Within HSE06 hybrid DFT, a pair made of Sr on the La site and Sr on the La site in hexagonal La<sub>2</sub>O<sub>3</sub> (remark: the host may rearrange around Sr_La–Sr_La(0)) is found to have a net spin moment (charge 0) of 0 μB.
A pair made of C on the N site and S on the N site in wurtzite GaN was studied in HSE06 hybrid DFT, where its net spin moment (charge +1) equals 1 μB and its net spin moment (charge 0) equals 0 μB.
A pair made of C on the Si site and the K interstitial in alpha-quartz SiO<sub>2</sub> was studied in HSE06 hybrid DFT (remark: the host may rearrange around C_Si–K_i(-1)), where its net spin moment (charge -1) equals 0 μB.
Within HSE06 hybrid DFT, a hafnium–oxygen divacancy in baddeleyite-type HfO<sub>2</sub> (remark: the host may rearrange around v_Hf–v_O(+2); a lower state of v_Hf–v_O(+2) may be missing) is found to have a net spin moment (charge +2) of 2 μB.
Within HSE06 hybrid DFT, a pair made of antisite Ga on the Zn sublattice and Si on the Ga site in monoclinic InGaZnO<sub>4</sub> [P2/m, No. 10] (an ordered alloy) is found to have a net spin moment (charge +2) of 0 μB.
A pair made of N on the O site and Si on the Ge site in argutite (GeO<sub>2</sub>) was studied in HSE06 hybrid DFT, where its net spin moment (charge 0) equals 1 μB and its net spin moment (charge -1) equals 0 μB.
A pair made of La on the Zr site and Sr on the Hf site in ordered Hf<sub>0.5</sub>Zr<sub>0.5</sub>O<sub>2</sub> [Pc, No. 7] (an ordered alloy) was studied in HSE06 hybrid DFT (remark: the host may rearrange around La_Zr–Sr_Hf(+1)), where its net spin moment (charge +1) equals 2 μB.
A pair made of antisite N on the B sublattice and a vacant B site in h-BN was studied in HSE06 hybrid DFT (remark: N_B–v_B(+3) can rearrange into a lower defect; a lower state of N_B–v_B(+3) may be missing; N_B–v_B(+3) may not be converged), where its net spin moment (charge +3) equals 0 μB.
A pair made of Ca on the Zr site and Ge on the Zr site in monoclinic ZrO<sub>2</sub> [P2<sub>1</sub>/c, No. 14] was studied in HSE06 hybrid DFT (remark: the host may rearrange around Ca_Zr–Ge_Zr(0)), where its net spin moment (charge 0) equals 0 μB.
N on the O site in hafnon (HfSiO<sub>4</sub>) was studied in HSE06 hybrid DFT, where its net spin moment (charge +2) equals 1 μB, its net spin moment (charge 0) equals 1 μB and its net spin moment (charge -1) equals 0 μB.
Within HSE06 hybrid DFT, a pair made of Al on the Sc site and the H interstitial in cubic Sc<sub>2</sub>O<sub>3</sub> (remark: Al_Sc–H_i(-1) is lower with its parts further apart) is found to have a net spin moment (charge -1) of 0 μB.
A pair made of Zn on the Ga site and a vacant As site in ZB GaAs was studied in HSE06 hybrid DFT, where its net spin moment (charge +2) equals 0 μB and its net spin moment (charge 0) equals 0 μB.